DFT results

formula; space group; theory; result
tetragonal Sr5Ag; P4/mmm; DFT (r2SCAN); "shear modulus of elasticity 6.4 GPa; E-modulus 16.9 GPa; Poisson ratio 0.32; density ρ 3.24 g/cm^3; modulus of hydrostatic compression 15.5 GPa; elastic anisotropy (universal index) 5.6"
triclinic ordered Ge0.4375Si0.5625; P1; DFT (r2SCAN); "shear modulus of elasticity 63.8 GPa; E-modulus 153 GPa; Poisson ratio 0.20; density ρ 3.73 g/cm^3; modulus of hydrostatic compression 85.9 GPa; elastic anisotropy (universal index) 0.26"
monoclinic FeSi3; P2_1/m; DFT (r2SCAN); "shear modulus of elasticity 106 GPa; E-modulus 260 GPa; Poisson ratio 0.22; density ρ 4.27 g/cm^3; modulus of hydrostatic compression 153 GPa; elastic anisotropy (universal index) 0.34"
orthorhombic Cu7Ag; Pmmm; DFT (r2SCAN); "shear modulus of elasticity 46.0 GPa; E-modulus 125 GPa; Poisson ratio 0.36; density ρ 9.39 g/cm^3; modulus of hydrostatic compression 150 GPa; elastic anisotropy (universal index) 3.4"
In2Si2O7; C2/m; DFT (r2SCAN); "shear modulus of elasticity 69 GPa; E-modulus 182 GPa"
cubic ScCoIrGa; F-43m; DFT (r2SCAN); "shear modulus of elasticity 71.2 GPa; E-modulus 185 GPa; Poisson ratio 0.30; density ρ 10.6 g/cm^3; modulus of hydrostatic compression 157 GPa; elastic anisotropy (universal index) 0.64"
ThCr2Si2-type PrNi2As2; -; DFT (r2SCAN); "shear modulus of elasticity 54.4 GPa; E-modulus 140 GPa; Poisson ratio 0.29; density ρ 8.03 g/cm^3; modulus of hydrostatic compression 109 GPa; elastic anisotropy (universal index) 0.64"
tetragonal CaNiSi3; I4mm; DFT (r2SCAN); "shear modulus of elasticity 58.9 GPa; E-modulus 149 GPa"
trigonal Ba2In6Sn; P-3m1; DFT (r2SCAN); "shear modulus of elasticity 19.2 GPa; E-modulus 49.3 GPa; Poisson ratio 0.29; density ρ 6.61 g/cm^3; modulus of hydrostatic compression 38.5 GPa; elastic anisotropy (universal index) 0.10"
trigonal Sc3HfC2; P-3m1; DFT-LDA; "shear modulus of elasticity 59 GPa; E-modulus 146 GPa"
orthorhombic Ca3Mg4Ga4; Immm; DFT (r2SCAN); "shear modulus of elasticity 26.0 GPa; E-modulus 65.2 GPa; Poisson ratio 0.25; density ρ 3.19 g/cm^3; modulus of hydrostatic compression 43.8 GPa; elastic anisotropy (universal index) 0.84"
Zr2CP; P63/mmc; DFT (r2SCAN); "shear modulus of elasticity 123 GPa; E-modulus 301 GPa; Poisson ratio 0.22; density ρ 5.91 g/cm^3; modulus of hydrostatic compression 179 GPa; elastic anisotropy (universal index) 0.14"
orthorhombic Cs2Cu7Nb3Te12; Imm2; DFT (r2SCAN); "shear modulus of elasticity 9 GPa; E-modulus 23 GPa"
monoclinic Ce(OH)2Cl; P2_1/m; r2SCAN+U; "shear modulus of elasticity 27.3 GPa; E-modulus 70.3 GPa; Poisson ratio 0.29; density ρ 4.43 g/cm^3; modulus of hydrostatic compression 52.6 GPa; elastic anisotropy (universal index) 1.3"
Ba2Pt6SnSi; C2/m; DFT (r2SCAN); "shear modulus of elasticity 36.2 GPa; E-modulus 97.5 GPa; Poisson ratio 0.35; density ρ 11.7 g/cm^3; modulus of hydrostatic compression 106 GPa; elastic anisotropy (universal index) 0.42"
hexagonal Rh6Sn5B2; P-62m; DFT (r2SCAN); "shear modulus of elasticity 74.8 GPa; E-modulus 195 GPa; Poisson ratio 0.30; density ρ 9.71 g/cm^3; modulus of hydrostatic compression 164 GPa; elastic anisotropy (universal index) 0.34"
rhombohedral SrPd2In; R-3m; DFT (r2SCAN); "shear modulus of elasticity 25.2 GPa; E-modulus 65.4 GPa; Poisson ratio 0.30; density ρ 7.19 g/cm^3; modulus of hydrostatic compression 48.9 GPa; elastic anisotropy (universal index) 1.0"
aurivilliusite (Hg2OI); -; r2SCAN+rVV10; "shear modulus of elasticity 9.1 GPa; E-modulus 25.5 GPa; Poisson ratio 0.40; density ρ 8.98 g/cm^3; modulus of hydrostatic compression 34.2 GPa; elastic anisotropy (universal index) 3.1"
Sr2NdTaO6; P21/c; DFT (r2SCAN); "shear modulus of elasticity 68.9 GPa; E-modulus 178 GPa; Poisson ratio 0.29; density ρ 6.70 g/cm^3; modulus of hydrostatic compression 140 GPa; elastic anisotropy (universal index) 0.28"
hexagonal Ni2AlSi; P6_3/mmc; DFT (r2SCAN); "shear modulus of elasticity 96.9 GPa; E-modulus 247 GPa; Poisson ratio 0.27; density ρ 5.97 g/cm^3; modulus of hydrostatic compression 181 GPa; elastic anisotropy (universal index) 0.12"
MgVRh; P4/nmm; DFT (r2SCAN); "shear modulus of elasticity 62.1 GPa; E-modulus 154 GPa; Poisson ratio 0.24; density ρ 6.40 g/cm^3; modulus of hydrostatic compression 83.5 GPa; elastic anisotropy (universal index) 1.9"
monoclinic C14H14CdN6O3S2; C2/c; r2SCAN+rVV10; "shear modulus of elasticity 6.1 GPa; E-modulus 16.5 GPa; Poisson ratio 0.35; density ρ 1.89 g/cm^3; modulus of hydrostatic compression 15.4 GPa; elastic anisotropy (universal index) 5.2"
hexagonal Cs3As (cesium arsenide); P6_3cm; r2SCAN+rVV10; "shear modulus of elasticity 5.6 GPa; E-modulus 14.3 GPa; Poisson ratio 0.29; density ρ 4.33 g/cm^3; modulus of hydrostatic compression 11.3 GPa; elastic anisotropy (universal index) 0.83"
rhombohedral BaCo(PO4)2; R-3; r2SCAN+U; "shear modulus of elasticity 50.2 GPa; E-modulus 122 GPa; Poisson ratio 0.21; density ρ 4.41 g/cm^3; modulus of hydrostatic compression 64.8 GPa; elastic anisotropy (universal index) 1.4"
monoclinic BaCa6Mg2; C2/m; DFT (r2SCAN); "shear modulus of elasticity 8.9 GPa; E-modulus 23.1 GPa; Poisson ratio 0.29; density ρ 1.94 g/cm^3; modulus of hydrostatic compression 18.6 GPa; elastic anisotropy (universal index) 3.7"
La3Ni; Pnma; DFT (r2SCAN); "shear modulus of elasticity 12 GPa; E-modulus 31 GPa"
tetragonal Ba3Ru2O7; I4/mmm; DFT (r2SCAN); "shear modulus of elasticity 68.3 GPa; E-modulus 175 GPa; Poisson ratio 0.28; density ρ 6.99 g/cm^3; modulus of hydrostatic compression 134 GPa; elastic anisotropy (universal index) 0.34"
monoclinic KW7Si6N18; C2/m; DFT (r2SCAN); "shear modulus of elasticity 66 GPa; E-modulus 166 GPa"
NaSn2(PO4)3; R-3; DFT (r2SCAN); "shear modulus of elasticity 47.0 GPa; E-modulus 112 GPa; Poisson ratio 0.20; density ρ 3.80 g/cm^3; modulus of hydrostatic compression 56.9 GPa; elastic anisotropy (universal index) 1.3"
Ti2CrCoRh2Al2; P-4m2; DFT (r2SCAN); "shear modulus of elasticity 103 GPa; E-modulus 258 GPa; Poisson ratio 0.25; density ρ 7.05 g/cm^3; modulus of hydrostatic compression 172 GPa; elastic anisotropy (universal index) 0.36"
La3CO2; Immm; DFT (r2SCAN); "shear modulus of elasticity 63.3 GPa; E-modulus 161 GPa; Poisson ratio 0.27; density ρ 6.93 g/cm^3; modulus of hydrostatic compression 117 GPa; elastic anisotropy (universal index) 0.18"
ReRuSi2; Fm-3m; DFT (PBEsol); "shear modulus of elasticity 107 GPa; E-modulus 285 GPa"